## tetragonal LaRe₄B₄ (P4₂/n, tetragonal)
DFT (r2SCAN) results
total magnetic moment per formula unit: 0.00 μB

## Li10SiP2S12 (P1)
hybrid DFT (HSE06) results
magnetic moment per formula unit: 0.00 μB

## BaSnF6 (R-3)
r2SCAN+rVV10 results
magnetic moment: 0.00 μB per formula unit

## BeGaAsTe (R3m)
DFT (r2SCAN) results
net magnetic moment: 0.00 μB/formula unit

## TlSr2PuBr8 (P2/m)
r2SCAN+rVV10 results
net magnetic moment: 5.00 μB per formula unit

## monoclinic RbNpSnTe₃ (P2₁/m, monoclinic)
r2SCAN+rVV10 results
net moment per formula unit: 4.00 μB

## Mg3ScO3N (P4/nmm)
hybrid DFT (HSE06) results
total magnetic moment: 0.00 μB/formula unit

## orthorhombic Ga₂VO₄ (Imma, orthorhombic)
r2SCAN+U+rVV10 results
total magnetic moment: 0.00 μB/formula unit

## 1T-PdS2 (P-3m1)
r2SCAN+rVV10 results
magnetic moment: 0.00 μB per formula unit

## Mn4Ir2Co (R-3m)
DFT (r2SCAN) results
remark: another spin order may be lower
net magnetic moment: 15.77 μB per formula unit

## monoclinic MgZnV₂F₁₀ (C2, monoclinic)
SCAN results
remark: another spin order may be lower
total spin moment: 4.00 μB per formula unit

## monoclinic NaCrO(SO₄) (C2/c, monoclinic)
r2SCAN+U results
magnetic moment: 0.00 μB per formula unit